Simulation summary

formula & symmetry & case & theory & remark & result \\
\hline
ordered AlP$_{0.5}$Sb$_{0.5}$ & Pmc2$_{1}$ & Zn on the Al site (ZnAl) (site 2 of 2), substitution level 1/16 & HSE06 & - & calculated largest E$_{g}$ near the Fermi energy 1.204 eV; calculated highest occupied to lowest unoccupied eigenvalue gap 0.000 eV \\
ordered SrSe$_{0.75}$S$_{0.25}$ & P4/mmm & S vacancy (VS), in the growth regime where the defect forms most readily & r2SCAN+rVV10 with HSE06 band edges & further charges may be stable & formation energy at the VBM for charge state +2 -3.58 eV; formation energy at the VBM for charge state +1 -2.23 eV; formation energy at the VBM for charge state 0 0.39 eV \\
ordered CsMg$_{0.75}$Cd$_{0.25}$F$_{3}$ & R$\bar{3}$m & - & r²SCAN & - & single-crystal elastic constant C11 84.1 GPa; single-crystal elastic constant C12 35.0 GPa; single-crystal elastic constant C13 33.8 GPa; single-crystal elastic constant C33 107 GPa; single-crystal elastic constant C44 23.4 GPa; single-crystal elastic constant C14 -0.4 GPa \\
MgZnO2 & P3m1 & - & r²SCAN & - & maximum e$_{33}$ over all directions 1.51 C/m2; largest longitudinal piezoelectric charge coefficient 16.4 pC/N; maximum shear piezoelectric charge constant 20.2 pC/N; absolute value of the hydrostatic piezoelectric charge coefficient 2.3 pC/N; max. longitudinal piezo voltage constant g 164 mV m/N; maximum k_t² 15.9 % \\
Sc2GaVO6 & R3 & - & r2SCAN+U & - & ΔE to next VB (same spin) 0.02 eV \\
C$_{8}$H$_{6}$N$_{2}$O$_{2}$Te$_{4}$ & P$\bar{1}$ & +2% biaxial strain parallel to (010), zero out-of-plane strain & rVV10 & - & mean density of states in a window of roughly ±0.4 eV centred on E$_{F}$ 0.112 states/eV per atom; strain energy 1.250 meV atom⁻¹; average in-plane stress (tensile positive) 0.629 GPa \\
In$_{3}$IrCa$_{3}$Ge$_{2}$(10$\bar{1}$0) slab & P$\bar{6}$2m & 19.0 Å thick & HSE06 & - & calculated band gap 0.00 eV \\
BiMg$_{2}$Na$_{2}$As & P4mm & - & r2SCAN+rVV10 shifted to the HSE06 gap & - & real part of the refractive index at 589 nm with the electric field perpendicular to c 3.63; n$_{c}$(589 nm) 3.34 \\